Computed values

At the r2SCAN level, Ca4Zn3Si (Pmm2) shows an elastic constant (C44) of 25.3 GPa, an elastic constant (C55) of 21.9 GPa and an elastic constant (C66) of 31.8 GPa.
According to r2SCAN, MoGa4 (Im-3m) has an elastic constant (C11) of 161 GPa, an elastic constant (C12) of 67.4 GPa and an elastic constant (C44) of 87.4 GPa.
At the r2SCAN level, Al7Co2Mn2 (C2/m, #12) shows an elastic constant (C46) of 11.0 GPa.
According to r2SCAN, CaPd4SnP2 (P4/mmm) has an elastic constant (C11) of 173 GPa, an elastic constant (C12) of 81.8 GPa, an elastic constant (C13) of 109 GPa, an elastic constant (C33) of 168 GPa, an elastic constant (C44) of 50.4 GPa and an elastic constant (C66) of 7.2 GPa.
According to r2SCAN+rVV10, GeO2N (P2/m, #10) has an elastic constant (C11) of 178 GPa, an elastic constant (C12) of 20.8 GPa, an elastic constant (C13) of 11.5 GPa, an elastic constant (C22) of 241 GPa, an elastic constant (C23) of 11.2 GPa and an elastic constant (C33) of 24.8 GPa.
At the r2SCAN level, U3CuO10 (P-1, #2) shows an elastic constant (C45) of 0.1 GPa, an elastic constant (C46) of -9.0 GPa and an elastic constant (C56) of -33.1 GPa.
At the r2SCAN level, Al2CaSiO6 (Cc, #9) shows an elastic constant (C44) of 109 GPa, an elastic constant (C55) of 74.4 GPa, an elastic constant (C66) of 93.2 GPa, an elastic constant (C15) of 24.3 GPa, an elastic constant (C25) of 16.0 GPa and an elastic constant (C35) of -3.5 GPa.
According to r2SCAN, IrV9 (C2/m, #12) has an elastic constant (C46) of 13.7 GPa.
According to r2SCAN, A15 Mo3Ge (Pm-3n, #223) has an elastic constant (C11) of 460 GPa, an elastic constant (C12) of 150 GPa and an elastic constant (C44) of 111 GPa.
At the r2SCAN level, NbCoIrGa (I-4m2) shows an elastic constant (C11) of 297 GPa, an elastic constant (C12) of 226 GPa, an elastic constant (C13) of 186 GPa, an elastic constant (C33) of 386 GPa, an elastic constant (C44) of 86.6 GPa and an elastic constant (C66) of 172 GPa.
At the r2SCAN level, PdAs4 (P21/c, #14) shows an elastic constant (C11) of 138 GPa, an elastic constant (C12) of 65.6 GPa, an elastic constant (C13) of 61.2 GPa, an elastic constant (C22) of 125 GPa, an elastic constant (C23) of 60.1 GPa and an elastic constant (C33) of 97.6 GPa.
According to r2SCAN, C15 Al2Sc has an elastic constant (C11) of 208 GPa, an elastic constant (C12) of 38.8 GPa and an elastic constant (C44) of 75.6 GPa.